formula; space group; functional; distance between the nearest palladium and platinum atoms [Å]; distance between the nearest platinum and antimony atoms [Å]; distance between the nearest nickel and platinum atoms [Å]; minimum Pt–Pt interatomic distance [Å]
NiPd2Pt7Sb2; Cmmm; DFT (r2SCAN); 2.71; 2.72; 2.73; 2.73